Simulation summary

With r2SCAN, we obtain for CaScAg2Pb2 (P-3m1) (on the lattice of CaScCu2Pb2) a wavenumber of the lowest-lying optical phonon at the Brillouin zone centre (negative if imaginary) of 62.38 cm^-1.

With SevenNet-l3i5 (machine-learned potential), we obtain for BaSr$_{3}$Ce$_{2}$O$_{6}$ (C2, no. 5) a wavenumber of the lowest-lying optical phonon at the Brillouin zone centre (negative if imaginary) of 77.92 cm^-1.

Calculations on CaO (+3% uniaxial strain along [110]) with r2SCAN yield a wavenumber of the lowest-lying optical phonon at the Brillouin zone centre (negative if imaginary) of 261.3 cm^-1.

With PET-OMat-S (machine-learned potential), we obtain for HfZr3Ti2N6 (P-3m1) a wavenumber of the lowest-lying optical phonon at the Brillouin zone centre (negative if imaginary) of 81.38 cm^-1.

Calculations on Mg$_{6}$ZrO$_{8}$ (Fm$\bar{3}$m, no. 225) with MACE-MPA-0 (machine-learned potential) yield a wavenumber of the lowest-lying optical phonon at the Brillouin zone centre (negative if imaginary) of 120.4 cm^-1.

Calculations on scheelite-type LuVO$_{4}$ (+1.5% shear strain between [100] and [001]) with PBEsol yield a wavenumber of the lowest-lying optical phonon at the Brillouin zone centre (negative if imaginary) of 110.7 cm^-1, a relative permittivity ε$_{r}$ (electronic contribution, averaged over directions) of 5.339 and a directionally averaged long-wavelength refractive index of 2.311.

With PET-OMat-S (machine-learned potential), we obtain for LaAuZn$_{2}$Ga (Imm2, no. 44) a wavenumber of the lowest-lying optical phonon at the Brillouin zone centre (negative if imaginary) of 29.81 cm^-1.

Calculations on ZnSiO$_{3}$ (R3c, no. 161) with rigid-ion Morse (force field) yield a wavenumber of the lowest-lying optical phonon at the Brillouin zone centre (negative if imaginary) of 169.1 cm^-1.

With PBEsol, we obtain for BaMg$_{2}$O$_{3}$ (Immm, no. 71) (+0.8% biaxial strain in the (100) plane) a wavenumber of the lowest-lying optical phonon at the Brillouin zone centre (negative if imaginary) of 102.8 cm^-1, a lattice thermal conductivity (κ$_{xx}$ + κ$_{yy}$ + κ$_{zz}$)/3 at room temperature of 8.621 W/(m K) and an average κ$_{L}$ at room temperature (isotopically pure) of 8.780 W/(m K).

Calculations on HfTiZnIn (P4mm, no. 99) (-1.2% biaxial strain in the (001) plane) with HSE06 yield a wavenumber of the lowest-lying optical phonon at the Brillouin zone centre (negative if imaginary) of 93.57 cm^-1.

Calculations on Be$_{2}$Zn$_{2}$STe$_{3}$ (Pmm2, no. 25) with PET-MAD-S 1.6 (machine-learned potential) yield a wavenumber of the lowest-lying optical phonon at the Brillouin zone centre (negative if imaginary) of 54.80 cm^-1, a lattice thermal conductivity (κ$_{xx}$ + κ$_{yy}$ + κ$_{zz}$)/3 at room temperature of 12.95 W/(m K) and an average κ$_{L}$ at room temperature (isotopically pure) of 13.76 W/(m K).

Calculations on LiZn$_{2}$AlO$_{4}$ (I$\bar{4}$2m, no. 121) with PBEsol yield a wavenumber of the lowest-lying optical phonon at the Brillouin zone centre (negative if imaginary) of 152.6 cm^-1, a relative permittivity ε$_{r}$ (electronic contribution, averaged over directions) of 3.596, a directionally averaged long-wavelength refractive index of 1.897 and a birefringence n$_{∥}$ − n$_{⊥}$ relative to the optic axis of -0.003.